{"formula": "La₂Ni₄GaSi₃", "sg": "P4̄m2", "xc": "r2SCAN", "density of states within about 0.2 eV of the Fermi level [states/eV per atom]": 0.663}
{"formula": "YAM (Y₄Al₂O₉)", "case": "valence-band holes", "xc": "HSE06 + spin-orbit coupling", "remark": "The holes are so heavy that they may hop rather than move in bands, which the calculation assumes", "highest power factor over relaxation time (300 K) [×10¹⁰ W/(m K² s)]": 7.3, "highest power factor over relaxation time (600 K) [×10¹⁰ W/(m K² s)]": 8.1, "highest power factor over relaxation time (900 K) [×10¹⁰ W/(m K² s)]": 7.8}
{"formula": "Y2Nb4Al3N3", "sg": "C2/c", "xc": "r2SCAN", "states at the Fermi level [per eV per atom]": 0.47}
{"formula": "Sr₂IrPdN₂", "sg": "Pmmm", "xc": "r2SCAN", "electron-phonon coupling constant λ": 0.095, "electrons' mean free path at 300 K [nm]": 33.03}
{"formula": "(021)-oriented YPdAl₂ surface", "sg": "Cmcm", "case": "top layer Y, then Al", "xc": "r2SCAN", "tensile surface stress averaged over directions [N/m]": 1.9}
{"formula": "Ca₄BiNTe", "sg": "Cmcm", "case": "calculated at 600 K", "xc": "r2SCAN+rVV10", "cubic forces at classical thermal displacements percent of harmonic": 22, "four phonon percent of heat carrying phonons scattering": 11, "tunnelling percent of conductivity": 12}
{"formula": "Ba2Cu3AgAs4", "sg": "P-4m2", "xc": "r2SCAN", "plasma frequency [eV]": 4.14, "rms Fermi velocity [×10⁵ m/s]": 5.90, "resistivity times mean free path [×10⁻¹⁶ Ω m²]": 18.6, "lowest plasma frequency [eV]": 2.14, "highest plasma frequency [eV]": 4.83, "resistivity times mean free path along best axis [×10⁻¹⁶ Ω m²]": 13.8}
{"formula": "SrPd₃Al₂", "sg": "P6/mmm", "xc": "r2SCAN", "states at the Fermi level [per eV per atom]": 0.22}
{"formula": "TlNiGaF6", "sg": "P312", "case": "(11-20) surface, 7.8 Å film", "xc": "HISS", "surface electron affinity [eV]": 2.6}
{"formula": "Er₅Ga₃ in contact with 4H-SiC(0001)", "xc": "r2SCAN with HSE06 band edges", "remark": "this method failed its lab check; 4f levels left out", "electron barrier [eV]": 0.94, "hole barrier [eV]": 2.19}
{"formula": "HgSbAs", "sg": "P3m1", "xc": "PBEsol", "lowest optical phonon at the zone centre (negative if imaginary) [cm⁻¹]": 70.60}
{"formula": "(010)-oriented Ti₆RuCu₅ surface", "sg": "Cmm2", "case": "t_film = 19.6 Å", "xc": "HISS", "calculated band gap [eV]": 0.0}